DFT results

Cr4GaSnN2 [P-6m2] was studied in r2SCAN, where its energy above hull equals 140 meV/atom, its cohesive energy equals 4.03 eV/atom, its states at Fermi level equals 0.23 per eV per atom, its unenhanced Sommerfeld coefficient equals 4.40 mJ/(mol K²), its density equals 6.91 g/cm³ and its formation energy with spin-orbit coupling equals -0.325 eV/atom. Within r2SCAN, Nb$_{2}$Co$_{2}$In [P4/mbm, no. 127] is found to have an energy above hull of 29 meV/atom, a cohesive energy of 5.04 eV/atom, a states at Fermi level of 0.40 per eV per atom, an unenhanced Sommerfeld coefficient of 4.75 mJ/(mol K²) and a density of 8.99 g/cm³. Within r2SCAN, La$_{2}$Ga$_{3}$Si [Fmmm, no. 69] is found to have an energy above hull of 0.0 meV/atom, a cohesive energy of 4.34 eV/atom, a states at Fermi level of 0.37 per eV per atom, an unenhanced Sommerfeld coefficient of 5.22 mJ/(mol K²) and a density of 6.16 g/cm³. Within r2SCAN+U, Mn$_{2}$Cm$_{2}$O$_{7}$ [Fd$\bar{3}$m, no. 227] is found to have an energy above hull of 19 meV/atom, a states at Fermi level of 0.02 per eV per atom, an unenhanced Sommerfeld coefficient of 0.06 ×10⁻⁴ k_B/K per atom, a density of 9.15 g/cm³, a net moment of 20 μB per formula unit and a formation energy with spin-orbit coupling of -2.699 eV/atom. Within r2SCAN, Mg$_{4}$GaSn$_{4}$ [I4/mmm, no. 139] is found to have an energy above hull of 172 meV/atom, a cohesive energy of 2.53 eV/atom, a states at Fermi level of 0.43 per eV per atom, an unenhanced Sommerfeld coefficient of 9.00 mJ/(mol K²), a density of 5.13 g/cm³ and a formation energy with spin-orbit coupling of -0.004 eV/atom. Eu$_{2}$BN$_{2}$Br [R$\bar{3}$m, no. 166] was studied in r2SCAN, where its isochoric heat capacity (50 K) equals 48.0 J/(mol K), its isochoric heat capacity (100 K) equals 78.6 J/(mol K), its isochoric heat capacity (200 K) equals 107.4 J/(mol K), its isochoric heat capacity (298 K) equals 120.0 J/(mol K), its isochoric heat capacity (600 K) equals 136.2 J/(mol K) and its isochoric heat capacity (1000 K) equals 143.4 J/(mol K). Ta$_{2}$CuAu [Pmm2, no. 25] was studied in r2SCAN, where its energy above hull equals 78 meV/atom, its cohesive energy equals 5.84 eV/atom, its states at Fermi level equals 0.45 per eV per atom, its unenhanced Sommerfeld coefficient equals 4.28 mJ/(mol K²), its density equals 15.87 g/cm³ and its formation energy with spin-orbit coupling equals -0.052 eV/atom. Cu$_{2}$GaBS$_{4}$ [I$\bar{4}$, no. 82] was studied in r2SCAN, where its vibrational entropy (50 K) equals 16.8 J/(mol K), its vibrational entropy (100 K) equals 58.4 J/(mol K), its vibrational entropy (200 K) equals 137.6 J/(mol K), its vibrational entropy (298 K) equals 200.0 J/(mol K), its vibrational entropy (600 K) equals 326.4 J/(mol K) and its vibrational entropy (1000 K) equals 424.8 J/(mol K). Heusler Ru$_{2}$VSi was studied in r2SCAN, harmonic, where its ratio of the lowest phonon gap's upper edge to its lower (1 if there is no gap) by r2SCAN equals 1.03, its zero-point energy by r2SCAN equals 43.1 meV per atom and its vibrational entropy at 298 K by r2SCAN equals 99.2 J/(mol K). Within PBEsol+DMFT, LaNiGe [I4$_{1}$md, no. 109] is found to have an electronic heat capacity coefficient γ of 6.192 mJ/(mol K²). In experiments on Cu2Pd3Se4 (P21/c), the density is 8.02 g/cm³ (jagueite, natural, slightly Ag-bearing, X-ray density). Cu2Pd3Se4 [P21/c] was studied in r2SCAN, where its energy above hull equals 26 meV/atom, its cohesive energy equals 3.64 eV/atom, its states at Fermi level equals 0.15 per eV per atom, its unenhanced Sommerfeld coefficient equals 3.15 mJ/(mol K²) and its density equals 7.91 g/cm³. Ge$_{3}$P$_{4}$ [P$\bar{4}$3m, no. 215] was studied in r2SCAN, where its vibrational entropy (50 K) equals 15.4 J/(mol K), its vibrational entropy (100 K) equals 52.5 J/(mol K), its vibrational entropy (200 K) equals 126.7 J/(mol K), its vibrational entropy (298 K) equals 184.8 J/(mol K), its vibrational entropy (600 K) equals 298.2 J/(mol K) and its vibrational entropy (1000 K) equals 385.7 J/(mol K). Within PBEsol+DMFT, the (100) facet of CsCo$_{2}$S$_{2}$ [I4/mmm, no. 139] (3.7 Å film) is found to have an electronic heat capacity coefficient γ of 88.00 mJ/(mol K²). Ag3Ga2Sn2 [P-1] was studied in r2SCAN, where its energy above hull equals 132 meV/atom, its cohesive energy equals 2.85 eV/atom, its states at Fermi level equals 0.33 per eV per atom, its unenhanced Sommerfeld coefficient equals 5.46 mJ/(mol K²), its density equals 7.86 g/cm³ and its formation energy with spin-orbit coupling equals 0.125 eV/atom. TcCl$_{4}$ [Pbca, no. 61] was studied in r2SCAN+rVV10, where its isochoric heat capacity (50 K) equals 35.5 J/(mol K), its isochoric heat capacity (100 K) equals 71.0 J/(mol K), its isochoric heat capacity (200 K) equals 103.0 J/(mol K), its isochoric heat capacity (298 K) equals 113.5 J/(mol K), its isochoric heat capacity (600 K) equals 122.0 J/(mol K) and its isochoric heat capacity (1000 K) equals 123.5 J/(mol K). ScHf$_{4}$TaGe$_{4}$ [P4/m, no. 83] was studied in r2SCAN, where its energy above hull equals 39 meV/atom, its cohesive energy equals 6.01 eV/atom, its states at Fermi level equals 0.58 per eV per atom, its unenhanced Sommerfeld coefficient equals 13.7 mJ/(mol K²), its density equals 11.08 g/cm³ and its formation energy with spin-orbit coupling equals -0.722 eV/atom. Within r2SCAN, Sc$_{3}$SnS$_{6}$ [R$\bar{3}$, no. 148] is found to have a vibrational entropy (50 K) of 21 J/(mol K), a vibrational entropy (100 K) of 80 J/(mol K), a vibrational entropy (200 K) of 197 J/(mol K), a vibrational entropy (298 K) of 283 J/(mol K), a vibrational entropy (600 K) of 449 J/(mol K) and a vibrational entropy (1000 K) of 574 J/(mol K). Within r2SCAN, Y2Ni5Pt5 [Pmmm] is found to have an energy above hull of 53 meV/atom, a cohesive energy of 5.60 eV/atom, a states at Fermi level of 0.66 per eV per atom, an unenhanced Sommerfeld coefficient of 18.7 mJ/(mol K²), a density of 12.7 g/cm³ and a formation energy with spin-orbit coupling of -0.589 eV/atom. Within r2SCAN, quasi-harmonic to first order, at constant pressure, with the electrons' part, if any, Cu2InBSe4 [I-4] is found to have a heat capacity at constant pressure at 300 K by r2SCAN of 184.0 J/(mol K). Within r2SCAN+rVV10, Ba$_{3}$Ge$_{2}$Bi$_{3}$ [C2/m, no. 12] is found to have an energy above hull of 73 meV/atom, a cohesive energy of 3.57 eV/atom, a states at Fermi level of 0.40 per eV per atom, an unenhanced Sommerfeld coefficient of 7.60 mJ/(mol K²), a density of 7.00 g/cm³ and a formation energy with spin-orbit coupling of -0.771 eV/atom. TiCu$_{3}$Au$_{2}$ [I4/mmm, no. 139] was studied in PET-OMat, harmonic, at constant volume, on a structure that the potential relaxed and DFT didn't, where its harmonic heat capacity at 298 K by a learned potential equals 142.8 J/(mol K). ScCo4Pd [F-43m] was studied in r2SCAN, where its energy above hull equals 90 meV/atom, its cohesive energy equals 4.72 eV/atom, its states at Fermi level equals 0.92 per eV per atom, its unenhanced Sommerfeld coefficient equals 12.96 mJ/(mol K²) and its density equals 8.23 g/cm³. Within r2SCAN, LaYMgGa [F$\bar{4}$3m, no. 216] is found to have an energy above hull of 78 meV/atom, a cohesive energy of 3.52 eV/atom, a states at Fermi level of 0.66 per eV per atom, an unenhanced Sommerfeld coefficient of 6.20 mJ/(mol K²) and a density of 5.03 g/cm³. Within r2SCAN, V$_{4}$InAl [P4/mmm, no. 123] is found to have an energy above hull of 86 meV/atom, a cohesive energy of 4.24 eV/atom, a states at Fermi level of 1.10 per eV per atom, an unenhanced Sommerfeld coefficient of 15.48 mJ/(mol K²) and a density of 6.27 g/cm³. Within PBEsol+DMFT, Sc$_{3}$IrRh$_{2}$Ga$_{3}$ [P$\bar{6}$2m, no. 189] is found to have an electronic heat capacity coefficient γ of 14.760 mJ/(mol K²). PtSnO$_{4}$ [I4$_{1}$md, no. 109] was studied in r2SCAN, harmonic, at constant volume, where its harmonic heat capacity at 298 K by r2SCAN equals 108.0 J/(mol K). xenotime-type ScAsO$_{4}$ was studied in r2SCAN, quasi-harmonic to first order, at constant pressure, with the electrons' part, if any, where its heat capacity at constant pressure at 300 K by r2SCAN equals 108.6 J/(mol K). Y$_{6}$CuS$_{5}$ [C2/m, no. 12] was studied in r2SCAN, where its energy above hull equals 0.0 meV/atom, its cohesive energy equals 5.56 eV/atom, its states at Fermi level equals 0.35 per eV per atom, its unenhanced Sommerfeld coefficient equals 10.0 mJ/(mol K²) and its density equals 4.86 g/cm³. Within r2SCAN, ZnGa$_{4}$Sn [C2/m, no. 12] is found to have an energy above hull of 147 meV/atom, a cohesive energy of 2.53 eV/atom, a states at Fermi level of 0.37 per eV per atom, an unenhanced Sommerfeld coefficient of 5.22 mJ/(mol K²), a density of 6.42 g/cm³ and a formation energy with spin-orbit coupling of 0.148 eV/atom. Within r2SCAN+rVV10, ITO glass (Sn:In = 68:32) (remark: a learned potential made the glass) is found to have a vibrational entropy at 300 K of 2.45 k_B per atom and a zero-point energy of 66.6 meV/atom. Within r2SCAN, CaRhIn2 [Cmcm] is found to have an energy above hull of 0.0 meV/atom, a cohesive energy of 3.71 eV/atom, a states at Fermi level of 0.46 per eV per atom, an unenhanced Sommerfeld coefficient of 4.36 mJ/(mol K²) and a density of 6.97 g/cm³. NiSn:Pt (3 Pt_Ni per 10 Ni sites) was studied in r2SCAN, where its volume change on forming from the elements equals -8.74 %, its heat of formation equals -0.399 eV/atom and its energy above competing phases equals -0.0070 eV/atom.